DFT results

We ran r2SCANh on ZrTi12Sn3O32 in C2 and found that its ΔE_f is -3.09 eV per atom.
We ran r2SCAN with HSE06 band edges on Li substituting for Sr in Bi2 O5 Sr2 in P21/m (Wyckoff position 2e (0.11, 0.25, 0.15), at the chemical potential limit most favorable to the defect) (remark: further charges may be stable) and found that its energy of defect formation with the Fermi level at the gap centre is 1.75 eV.
When the Pt2Si(100) (I4/mmm)/ZnS(10-10) (P63mc) interface is calculated with r2SCAN+rVV10, the shortest nearest-neighbour distance across the interface is 2.44 Å and the interface dipole (ID) is 0.144 eV.
We ran r2SCAN+U on BiCr2WO8 in Cmmm and found that its rigidity modulus is 97.7 GPa, its Young's modulus is 252 GPa, its Poisson ratio is 0.29, its D_calc is 7.56 g cm⁻³, its modulus of hydrostatic compression is 199 GPa and its universal anisotropy factor A_U is 1.5.
When Ir1 Rh2 Zn1 in P4/mmm is calculated with DFT-r2SCAN, the theoretical VBM–CBM gap is 0.00 eV.
We ran HSE06@PBE on S2 Se2 Sn1 Zr1 in P-4 (under 3 GPa pressure) and found that its theoretical E_g (direct) is 1.886 eV.
We ran r2SCAN+rVV10 on C1 Ga1 Mo1 Zr1 in P3m1 and found that its ΔE_f is -0.53 eV per atom.
We ran DFT-r2SCAN on S6 V5 in P-31c and found that its electron occupation of the 3d subshell per vanadium atom is 3.8, its occupied V 3d band center relative to the Fermi level is -1.98 eV, its electron occupation of the 3p subshell per sulfur atom is 4.7 and its occupied S 3p band center relative to the Fermi level is -4.23 eV.
We ran DFT-HSE06 on Ir1 P1 Ti1 in F-43m and found that its theoretical VBM–CBM gap is 1.83 eV.
When Ga2 Ti3 in P4/mbm is calculated with DFT-r2SCAN, the magnetization M is 0.00 Bohr magnetons per atom.
When the Ba2 Ge2 Mg1 O7(001) surface in P-421m (2 Ba termination above 2 O, from the bulk band edges) is calculated with DFT-r2SCAN, the surface EA is -0.79 eV.
When C2 Sb1 Si1 Zr4 in P-6m2 is calculated with MACE-MPA-0 (machine-learned potential), the ΔE_f is -0.79 eV per atom.
We ran DFT-r2SCAN on Al1 Cu2 Ga1 S2 Se2 in C2 and found that its modulus of the sulfur nuclear quadrupole coupling e²Qq/h is 10.3 MHz and its max. NQR freq. (S) is 5.93 MHz.
When a Ti vacancy defect in PZT 25/75 in I4mm (Wyckoff site 2a, x = 0, y = 0, z = 0.77) is calculated with r2SCAN with HSE06 band edges, the number of unpaired electrons (q = +1) is 1, the number of unpaired electrons (q = 0) is 2 and the number of unpaired electrons (q = -4) is 0.00.
We ran DFT-PBEsol on Fe8 Mn3 Si5 in Pm-3m and found that its electrical resistivity at 300 K is 190.0 micro-ohm cm.
When Mg4PtZn3 in P4/mmm is calculated with DFT-r2SCAN, the ε″ (interband, 0.5 eV) is 95, the ε″ (interband, 0.75 eV) is 110, the ε″ (interband, 1 eV) is 76, the ε″ (interband, 1.25 eV) is 32, the ε″ (interband, 1.5 eV) is 23 and the ε″ (interband, 2 eV) is 13.